[DFT-r2SCAN] Hf3ZrO2S2 in P3m1: cell volume V = 114.5 Å³, number of formula units Z = 1
[r²SCANh] Na2SiO3 in Cmc2_1: cell volume V = 303.6 Å³, number of formula units Z = 4, volume per atom = 12.65 Å³
[DFT-r2SCAN] LuSc2Hf6 in Cmcm: volume of the conventional unit cell (36 atoms) = 835.2 Å³
[DFT-r2SCAN] ScPd3H4 in Pm-3m: cell volume V (8 atoms) = 73.44 Å³, volume per atom = 9.180 Å³
[DFT-r2SCAN] LiEu2Pd4Si3 in P-4m2: cell volume (10 atoms) = 179.6 Å³, volume per atom = 17.96 Å³
[SevenNet-l3i5 (machine-learned potential)] CsTl2NbTe4 in I-42m: cell volume V (16 atoms) = 688.9 Å³
[DFT-r2SCAN] RbHgTlCl6 in P312: volume of the conventional unit cell = 295.0 Å³, number of formula units Z = 1
[SevenNet-0 (machine-learned potential)] TiWCN in R3m (remark: doubtful: it relaxed to a cell whose proportions differ from the given one's by over 8%): unit cell volume (hexagonal axes) = 121.8 Å³, number of formula units Z = 3
[DFT-r2SCAN] Na2TaNb5O16 in P1: cell volume V = 293.3 Å³, number of formula units Z = 1
[DFT-r2SCAN] BaNiSi in P2_13: unit-cell volume (12 atoms) = 270.6 Å³
[DFT-r2SCAN] ZrTa3C4 in Pm-3m: volume of the conventional unit cell (Z = 1) = 92.16 Å³
[DFT-r2SCAN] Pd4GaGe3 in Cm: unit cell volume = 262.2 Å³, number of formula units Z = 2
[DFT-r2SCAN] Ni2Pd4Te in P4/mmm: unit cell volume (7 atoms) = 111.5 Å³
[r²SCAN+rVV10] C24H20O10S2 in P-1: unit-cell volume = 525.8 Å³, number of atoms in the cell = 56
[rVV10] Ti4Te3SeH4I4 in R3m: volume of the unit cell (hexagonal axes) = 1003 Å³, number of formula units Z = 3
[DFT-PBEsol] Sr3BAsO3 in P63/mmc: volume of the unit cell (16 atoms) = 306.9 Å³